Calculations on orthorhombic Lu$_3$Tl$_5$ (Cmcm) with r2SCAN meta-GGA yield a volume of the conventional unit cell (Z = 4) of 816.6 Å³.
With HSE06 hybrid DFT, we obtain for CdZn7S8 (P3m1) a volume of the conventional unit cell (16 atoms) of 330.3 Å³ and a volume per atom of 20.65 Å³.